First-principles data

PBEsol gives PdAg6Au2In3 (P3m1) a unit-cell volume (12 atoms) of 212.9 Å³.

HSEsol gives YZrIr2Al (I-4m2) a volume of the conventional unit cell (10 atoms) of 193.6 Å³.

r2SCAN predicts that Al2WO6 (P-31m) has a unit cell volume of 83.70 Å³ and a number of formula units Z of 1.

MS2 gives copper zinc germanium selenide (I-4) a volume of the conventional unit cell (16 atoms) of 343.8 Å³.